First-principles data

Within r2SCAN+U+rVV10, Sr2CrO3Br (space group P4/nmm) (at 300 K) is found to have a median phonon MFP for thermal transport of 31 nm, a median speed of heat-carrying phonons of 2.7 km s⁻¹ and a median lifetime of heat-carrying phonons of 11 ps. Se vacancy in Ba2SeS (space group R-3m) was studied in DD-RSH-CAM (remark: further charges may be stable), where its (2+/1+) CTL above the VBM equals 2.26 eV, its (2+/1+) CTL below the CBM equals 1.33 eV, its (1+/0) CTL above the VBM equals 3.35 eV and its (1+/0) CTL below the CBM equals 0.24 eV. A missing N atom in LiSi2N3 (space group Cmc2_1) (site 4a at 0 0.23 0.57, in the growth that favours it most) was studied in r2SCAN with HSE06 band edges (remark: further charges may be stable), where its ΔEf(q = +3) with the Fermi energy at the VBM equals -1.66 eV, its ΔEf(q = +2) with the Fermi energy at the VBM equals -1.32 eV, its ΔEf(q = +1) with the Fermi energy at the VBM equals -1.06 eV, its ΔEf(q = 0) with the Fermi energy at the VBM equals 2.86 eV, its ΔEf(q = -1) with the Fermi energy at the VBM equals 7.34 eV and its ΔEf(q = -2) with the Fermi energy at the VBM equals 12.87 eV. Within r2SCAN+SOC, AuGa(11-20) surface (space group P6_3/mmc) (9.6 Å film) (remark: doubtful: it includes the strain energy of another functional's geometry) is found to have a γ_surf of 0.92 J/m^2.